DFT results

| Compound | Space group | Functional | Result |
|---|---|---|---|
| Zr4Cu3PdAl4 | P2/m, no. 10 | r2SCAN | unit cell volume 197.7 Å³; number of atoms in the cell 12 |
| MgY2B6 | P6/mmm, no. 191 | MS-B86bl | unit cell volume 103.2 Å³; number of formula units Z 1; volume per atom 11.47 Å³ |
| LaNbO4 | Cmmm | MACE-MPA-0 (machine-learned potential) | conventional cell volume 181.9 Å³; number of formula units Z 2 |
| Ti5Ir6Cu | Immm, no. 71 | r2SCAN+rVV10 | unit-cell volume 346.7 Å³; number of atoms in the cell 24 |